First-principles data

Calculations on trigonal Pb2SnSe3 (P-3m1) with PET-OMat-S (machine-learned potential) yield a conventional cell volume (Z = 1) of 175.6 Å³.

With SevenNet-l3i5 (machine-learned potential), we obtain for trigonal CsPbInCl6 (P312) a conventional cell volume (Z = 1) of 346.7 Å³ and a volume per atom of 38.52 Å³.